We ran r2SCANh on TlAg16Ga7B8O32 (space group I-4) and found that its computed energy gap including spin-orbit interaction is 1.22 eV, its ρ is 6.89 g/cm³ and its decomposition energy (negative if stable) is 80 meV/atom.